Ca$_2$Ga$_2$O$_5$/4H-SiC insulator-semiconductor interface
functional: r²SCAN with hybrid band edges
remark: a learned potential made the glass
valence-band offset (4H-SiC minus Ca$_2$Ga$_2$O$_5$): 2.965 eV

2D heterostructure Sb$_2$Te$_3$/MoSi$_2$N$_4$
functional: r²SCAN+rVV10
binding energy between the layers: 16.26 meV/Å^2
d$_{int}$: 3.527 Å
interfacial dipole: 0.17 eV

YCuTe2 (P-421m)
functional: r²SCAN+rVV10
normalized first moment of the occupied Te 5p projected density of states about the VBM: -2.76 eV

HfDy$_3$Rb$_3$Se$_8$ (R$\bar{3}$m)
functional: r²SCAN+rVV10
remark: 4f levels left out
energy above the convex hull: 6 meV per atom
crystal density: 5.56 g/cc
formation energy E$_f$ calculated with spin–orbit coupling (SOC): -1.929 eV/atom

AuPdBa$_2$Sb$_2$ (P$\bar{6}$m2)
functional: r²SCAN+rVV10
remark: metallic, and in good metals electrons carry most of the heat
B/G ratio: 2.06
speed of sound (longitudinal): 3.51 km/s
transverse wave speed c$_T$: 1.91 km/s
average elastic wave velocity v$_m$: 2.13 km/s
Debye temperature: 203 K
minimum lattice thermal conductivity: 0.42 W/(m·K)

NiMoHf$_2$ (P4/mmm)
functional: r2SCAN
interband part of Im ε(ω) at a photon energy of 3 eV: 16
interband part of Im ε(ω) at a photon energy of 5 eV: 15

Ga2O6BrCl (R3m)
functional: r2SCAN
E$_{form}$: -0.08 eV/atom

Ba3AlP3 (Cmce), temperature: 600, bands: hse06, carriers: holes, doping: 19
functional: r²SCAN's bands fitted to HSE06's (with spin-orbit coupling)
bandgap of the input band structure (HSE06 with SOC): 1.34 eV

K$_4$P$_2$Se$_6$·4H$_2$O (Cmce)
functional: r2SCAN
shear modulus μ: 7.9 GPa
Young's modulus: 21.0 GPa
Poisson's ratio (μ): 0.32
crystal density: 2.85 g/cc
B: 19.6 GPa
universal elastic anisotropy index: 1.4

MnFe3Sb2(PO4)6 (P1)
functional: r²SCAN+U
nearest-neighbour P–O distance: 1.50 Å
nearest-neighbour Fe–O distance: 1.85 Å
nearest-neighbour Mn–O distance: 1.89 Å
nearest-neighbour Sb–O distance: 1.99 Å

Rh$_2$GeSb (Pmc2$_1$)
functional: r2SCAN
DOS at E$_F$: 0.15 per eV per atom

TlOsS$_2$O$_8$ (C2/m)
functional: r²SCAN shifted to the HSE06 gap
calculated blueshift of the absorption onset from the bandgap: 0.32 eV
direct optical absorption onset E$_{onset}$ at 10 μm⁻¹: 3.23 eV
linear absorption coefficient (direct transitions, 589 nm): 0.00 per μm
ideal PCE at 0.5 μm absorber thickness (direct transitions only): 7.0 %

B2 MgSc
functional: r2SCAN
E$_{form}$: -0.04 eV/atom

ZrSc$_3$Sb$_4$(2 0 1) surface (Cmmm), ZrSc3Sb4-terminated, with ZrSc3Sb4 beneath
functional: r²SCAN+rVV10
workfunction: 4.06 eV

Li$_2$CdC$_2$O$_6$ (R$\bar{3}$)
functional: r²SCAN+rVV10
EFG tensor eigenvalue V$_{zz}$ for C: 3.08 ×10²¹ V/m²
η of the EFG at C: 0.00
EFG tensor eigenvalue V$_{zz}$ for O: 12.2 ×10²¹ V/m²
η of the EFG at O: 0.99
modulus of the oxygen nuclear quadrupole coupling e²Qq/h: 7.56 MHz
highest-frequency O NQR line: 2.00 MHz

SrLa2ZnO5 (I4/mcm)
functional: r²SCAN shifted to the HSE06 gap
direct optical absorption onset E$_{onset}$ at 1 μm⁻¹: 5.41 eV
calculated blueshift of the absorption onset from the bandgap: 0.62 eV
direct optical absorption onset E$_{onset}$ at 10 μm⁻¹: 5.81 eV
linear absorption coefficient (direct transitions, 589 nm): 0.00 per μm
ideal PCE at 0.5 μm absorber thickness (direct transitions only): 0.0 %